We ran r2SCAN, from the elastic constants on ZnSb4O9 [P2/c] and found that its longitudinal sound velocity v_l (polycrystalline average) is 4.96 km s⁻¹, its polycrystalline transverse sound velocity is 2.61 km s⁻¹ and its θ_D from the elastic constants C_ij is 363 K.